[PBEsol] In₂Ga₃P₄As (Cm), -1% uniaxial strain along [100]: energy relative to the unstrained cell = 0.932 meV/atom, uniaxial stress, positive in tension = -1.251 GPa
[rev-vdW-DF2] 2H-MoTe2 (P63/mmc), +0.75% uniaxial strain along [1-100]: energy relative to the unstrained cell = 0.468 meV/atom, uniaxial stress, positive in tension = 0.830 GPa
[PET-OMat-S (machine-learned potential)] Al₃NPAs (Imm2), -2% biaxial strain in the (001) plane: energy relative to the unstrained cell = 6.280 meV/atom, mean in-plane stress, positive in tension = -2.725 GPa
[optPBE-vdW] CdSiBi₂ (I-42d), +2% uniaxial strain along [100]: energy relative to the unstrained cell = 1.151 meV/atom, uniaxial stress, positive in tension = 0.549 GPa
[PET-MAD-S 1.6 (machine-learned potential)] InSb (Cmcm), +1% biaxial strain in the (010) plane (remark: doubtful): energy relative to the unstrained cell = -0.248 meV/atom, mean in-plane stress, positive in tension = -0.229 GPa
[PET-MAD-S 1.6 (machine-learned potential)] ZnSiN₂ (I-42d), +1% biaxial strain in the (110) plane: energy relative to the unstrained cell = 2.879 meV/atom, mean in-plane stress, positive in tension = 4.322 GPa
[r²SCAN] Sn6STe5 (P-3m1), -4.5% biaxial strain in the (10-10) plane, other dimensions held: energy relative to the unstrained cell = 46.64 meV/atom, mean in-plane stress, positive in tension = -5.828 GPa
[PET-OMat-S (machine-learned potential)] Cr8Al (I4/mmm), +1% uniaxial strain along [001], other dimensions held: energy relative to the unstrained cell = 1.186 meV/atom, uniaxial stress, positive in tension = 3.165 GPa
[MACE-MPA-0 (machine-learned potential)] Ti₂VMoN₂ (Imm2), -2% uniaxial strain along [001]: energy relative to the unstrained cell = 1.594 meV/atom, uniaxial stress, positive in tension = -2.147 GPa
[r²SCAN] Zn₂Ge₂P₃Sb (C2), -3.6% uniaxial strain along [010], other dimensions held: energy relative to the unstrained cell = 10.70 meV/atom, uniaxial stress, positive in tension = -4.440 GPa
[PET-OMat-S (machine-learned potential)] Fe₅Ni (P4/mmm), -3% uniaxial strain along [001] (remark: not the ground state): energy relative to the unstrained cell = -0.727 meV/atom, uniaxial stress, positive in tension = 2.632 GPa
[MACE-MPA-0 (machine-learned potential)] Cd4SnGeO8 (C2/m), +0.5% biaxial strain in the (010) plane: energy relative to the unstrained cell = 0.411 meV/atom, mean in-plane stress, positive in tension = 0.948 GPa
[PET-OMAD-S (machine-learned potential)] Ti₂TaMo₃ (Cmmm), -1% uniaxial strain along [100]: energy relative to the unstrained cell = 0.354 meV/atom, uniaxial stress, positive in tension = -0.728 GPa
[PET-OMAD-S (machine-learned potential)] NaLiZnTe2 (P3m1), +1.5% biaxial strain in the (0001) plane: energy relative to the unstrained cell = 1.983 meV/atom, mean in-plane stress, positive in tension = 0.833 GPa
[r²SCAN] Pd₂TeSeS₂ (P1), +0.5% biaxial strain in the (001) plane: energy relative to the unstrained cell = 0.535 meV/atom, mean in-plane stress, positive in tension = 0.743 GPa
[PET-OMat-S (machine-learned potential)] TiSi₃C₄ (P3m1), +2.4% uniaxial strain along [1-100], other dimensions held: energy relative to the unstrained cell = 7.850 meV/atom, uniaxial stress, positive in tension = 9.124 GPa
[OFR2] chalcopyrite AgInS₂ (I-42d), +4.5% shear strain between [100] and [001]: energy relative to the unstrained cell = 2.802 meV/atom, shear stress = 0.896 GPa
[GAM] chalcopyrite MgSiN₂ (I-42d), +4.5% uniaxial strain along [110], other dimensions held: energy relative to the unstrained cell = 19.45 meV/atom, uniaxial stress, positive in tension = 12.83 GPa
[optPBE-vdW] Ga₃AlAs₂Sb₂ (P3m1), -3% biaxial strain in the (11-20) plane, other dimensions held: energy relative to the unstrained cell = 20.58 meV/atom, mean in-plane stress, positive in tension = -4.272 GPa
[optB88-vdW] W2Se3Te (P3m1), +3% biaxial strain in the (0001) plane: energy relative to the unstrained cell = 23.70 meV/atom, mean in-plane stress, positive in tension = 5.310 GPa
[r²SCAN] LuTaS₄ (C2/c), +1.5% uniaxial strain along [001]: energy relative to the unstrained cell = 1.976 meV/atom, uniaxial stress, positive in tension = 2.017 GPa
[PET-OMat-S (machine-learned potential)] ordered Si₀.₅Ge₀.₂₅Sn₀.₂₅ (P2/m), +1.5% biaxial strain in the (010) plane, other dimensions held: energy relative to the unstrained cell = 5.003 meV/atom, mean in-plane stress, positive in tension = 2.069 GPa
[PET-OMat-S (machine-learned potential)] Mn4GaAl (Cmmm), -3.6% biaxial strain in the (001) plane, other dimensions held: energy relative to the unstrained cell = 50.32 meV/atom, mean in-plane stress, positive in tension = -21.58 GPa
[r²SCAN] AlGaSb₂O₈ (P2), -0.5% biaxial strain in the (001) plane: energy relative to the unstrained cell = 0.644 meV/atom, mean in-plane stress, positive in tension = -2.023 GPa